r²SCAN+rVV10 predicts that rhombohedral Y8Sb3AsTe4 (#166) has a centroid of the occupied Te 5p PDOS (EF = 0) of -4.32 eV.

r²SCAN+rVV10 gives orthorhombic Ta4SiTe4 (#55) a centroid of the occupied Te 5p PDOS (EF = 0) of -2.86 eV.

r²SCAN+rVV10 gives monoclinic Ac4AuS7 (#12) a centroid of the occupied S 3p PDOS (EF = 0) of -2.81 eV.

r²SCAN+rVV10 predicts that La4PSe3 (I4/mmm) has a centroid of the occupied Se 4p PDOS (EF = 0) of -4.38 eV.

r²SCAN+rVV10 predicts that rhombohedral La8GeSe3S4 (#166) has a centroid of the occupied Ge 4p PDOS (EF = 0) of -1.60 eV, an occupation n_4p per Se atom of 4.5, a centroid of the occupied Se 4p PDOS (EF = 0) of -4.23 eV, an occupation n_3p per S atom of 4.5 and a centroid of the occupied S 3p PDOS (EF = 0) of -4.64 eV.

r²SCAN+rVV10 predicts that monoclinic Rb2Al2Sb3 (#12) has a centroid of the occupied Sb 5p PDOS (EF = 0) of -2.85 eV.

r²SCAN+rVV10 gives rhombohedral Cs3Ce3SnSe8 (#166) a centroid of the occupied Sn 5s PDOS (EF = 0) of -6.86 eV, an occupation n_5p per Sn atom of 1.9, an occupation n_4p per Se atom of 4.7 and a centroid of the occupied Se 4p PDOS (EF = 0) of -2.29 eV.

r²SCAN+rVV10 gives Y6Bi5Te (C2/m) a centroid of the occupied Te 5s PDOS (EF = 0) of -12.57 eV, an occupation n_5p per Te atom of 4.6 and a centroid of the occupied Te 5p PDOS (EF = 0) of -4.24 eV.

DFT (r2SCAN) predicts that hexagonal Y4GaC2S (#187) has a centroid of the occupied C 2p PDOS (EF = 0) of -1.35 eV, an occupation n_3p per S atom of 4.7 and a centroid of the occupied S 3p PDOS (EF = 0) of -3.69 eV.

r²SCAN+rVV10 gives orthorhombic USe2Br (#63) a centroid of the occupied Br 4p PDOS (EF = 0) of -3.38 eV.

r²SCAN+rVV10 gives In4As3Te (I-42m) a centroid of the occupied As 4p PDOS (EF = 0) of -4.06 eV, an occupation n_5s per Te atom of 1.7, a centroid of the occupied Te 5s PDOS (EF = 0) of -12.70 eV, an occupation n_5p per Te atom of 4.3 and a centroid of the occupied Te 5p PDOS (EF = 0) of -4.24 eV.

r²SCAN+rVV10 predicts that monoclinic Sr2LaZn2As4 (#12) has a centroid of the occupied As 4s PDOS (EF = 0) of -10.84 eV, an occupation n_4p per As atom of 4.4 and a centroid of the occupied As 4p PDOS (EF = 0) of -2.64 eV.

r²SCAN+rVV10 predicts that rhombohedral BaPb2As2 (#166) has a centroid of the occupied As 4s PDOS (EF = 0) of -10.51 eV, an occupation n_4p per As atom of 4.1 and a centroid of the occupied As 4p PDOS (EF = 0) of -2.38 eV.

DFT (r2SCAN) predicts that AuGeAs2 (I-42d) has a centroid of the occupied As 4s PDOS (EF = 0) of -11.19 eV, an occupation n_4p per As atom of 3.5 and a centroid of the occupied As 4p PDOS (EF = 0) of -3.52 eV.

DFT (r2SCAN) predicts that monoclinic La2Fe2B2C (#12) has a centroid of the occupied B 2p PDOS (EF = 0) of -2.53 eV, an occupation n_2p per C atom of 3.1 and a centroid of the occupied C 2p PDOS (EF = 0) of -3.54 eV.

r²SCAN+rVV10 gives La4BiTe2Se (P2/m) a centroid of the occupied Se 4p PDOS (EF = 0) of -4.43 eV.

r²SCAN+rVV10 predicts that monoclinic La6Sb5S (#12) has a centroid of the occupied Sb 5p PDOS (EF = 0) of -2.17 eV, an occupation n_3p per S atom of 4.7 and a centroid of the occupied S 3p PDOS (EF = 0) of -4.08 eV.

DFT (r2SCAN) gives monoclinic Y6C2TeSe3 (#12) a centroid of the occupied Te 5p PDOS (EF = 0) of -4.25 eV, an occupation n_4p per Se atom of 4.7 and a centroid of the occupied Se 4p PDOS (EF = 0) of -4.23 eV.

r²SCAN+rVV10 gives monoclinic K3CaCe2S6 (#12) a centroid of the occupied S 3p PDOS (EF = 0) of -2.33 eV.

r²SCAN+rVV10 gives orthorhombic La5As4S (#71) a centroid of the occupied As 4p PDOS (EF = 0) of -2.29 eV, an occupation n_3p per S atom of 4.6 and a centroid of the occupied S 3p PDOS (EF = 0) of -4.22 eV.

r²SCAN+rVV10 predicts that cubic Yb2ZnSe4 (#227) has a centroid of the occupied Se 4p PDOS (EF = 0) of -1.87 eV.

r²SCAN+rVV10 gives La2PS (Pmmn) a centroid of the occupied S 3p PDOS (EF = 0) of -4.44 eV.

DFT (r2SCAN) gives trigonal Ti3TaGe2C2 (#156) a centroid of the occupied Ge 4p PDOS (EF = 0) of -3.48 eV, an occupation n_2p per C atom of 3.3 and a centroid of the occupied C 2p PDOS (EF = 0) of -4.09 eV.